## tetragonal Ba₂CaWO₆ (110) covered by cubic TiC (100)
r2SCAN+rVV10 results
shortest distance across: 2.08 Å
interface dipole: 1.01 eV

## Fm-3m Ag(100) on Ibam SiS2(010)
r2SCAN+rVV10 results
shortest distance across: 2.92 Å
interface dipole: 0.686 eV

## R-3m Bi(0001) on Pnma GeSe(100)
r2SCAN+rVV10 results
shortest distance across: 3.26 Å
interface dipole: -0.265 eV

## cubic TaN (100) covered by tetragonal TaP (001)
r2SCAN+rVV10 results
shortest distance across: 2.07 Å

## I4/mmm MoSi2(101) on P3121 Te(10-10)
r2SCAN+rVV10 results
shortest distance across: 2.49 Å
interface dipole: 0.64 eV

## tetragonal ZnSnAs₂ (110) covered by rhombohedral Pt₃Te₄ (0001)
r2SCAN+rVV10 results
shortest distance across: 2.76 Å
interface dipole: 0.00 eV

## cubic C (111) covered by orthorhombic P (010)
r2SCAN+rVV10 results
shortest distance across: 1.91 Å

## 4H SiC (0001)A covered by hexagonal WS₂ (0001)
r2SCAN+rVV10 results
shortest distance across: 2.40 Å

## trigonal Te (10-10) covered by cubic YPt₃ (100)
r2SCAN+rVV10 results
shortest distance across: 2.55 Å
interface dipole: 0.47 eV

## orthorhombic ThSe₂ (100) covered by β′-TaRu (101)
r2SCAN+rVV10 results
shortest distance across: 2.40 Å
interface dipole: -0.36 eV

## chalcopyrite CuBS₂ (110) covered by orthorhombic Co₂Si (101)
r2SCAN+rVV10 results
shortest distance across: 1.94 Å
interface dipole: 0.346 eV

## tetragonal GeO₂ (101) covered by cubic LuMg (111)
r2SCAN+rVV10 results
shortest distance across: 1.96 Å

## cubic LaAlO₃ (110) covered by tetragonal TaO₂ (110)
r2SCAN+rVV10 results
shortest distance across: 1.82 Å
interface dipole: 0.16 eV

## P-6m2 NbN(10-10) on I-4 Cu2ZnSnSe4(100)
r2SCAN+rVV10 results
shortest distance across: 3.22 Å
interface dipole: 0.26 eV

## orthorhombic LaAsTe (101) covered by monoclinic CuAl (11-2)
r2SCAN+rVV10 results
shortest distance across: 2.44 Å

## perovskite SrBiO₃ (011) covered by fcc Au (111)
r2SCAN+rVV10 results
shortest distance across: 2.23 Å
interface dipole: 1.64 eV

## Fm-3m ScB12(110) on F-43m AlSb(110)
r2SCAN+rVV10 results
shortest distance across: 2.09 Å
interface dipole: 0.17 eV

## orthorhombic MoO₃ (100) covered by trigonal Sb₂Te (0001)
r2SCAN+rVV10 results
shortest distance across: 3.03 Å
interface dipole: -1.97 eV

## monoclinic As₂Te₃ (001) covered by orthorhombic PdGe (011)
r2SCAN+rVV10 results
shortest distance across: 2.53 Å
interface dipole: 0.300 eV

## P6/mmm MgB2(10-11) on P42/mnm MgF2(100)
r2SCAN+rVV10 results
shortest distance across: 1.81 Å
interface dipole: -0.64 eV

## Fd-3m MgAl2O4(110) on Pnma CaZrO3(001)
r2SCAN+rVV10 results
shortest distance across: 1.78 Å
interface dipole: 0.555 eV

## rhombohedral BaGeF₆ (10-10) covered by NaCl-type NdTe (100)
r2SCAN+rVV10 results
shortest distance across: 2.63 Å
interface dipole: 0.35 eV

## cubic LaP (100) covered by hexagonal AuSn (10-10)
r2SCAN+rVV10 results
shortest distance across: 2.51 Å
interface dipole: 0.90 eV

## trigonal La₂O₂S (0001) covered by bcc Cr (111)
r2SCAN+rVV10 results
shortest distance across: 1.89 Å
interface dipole: 0.89 eV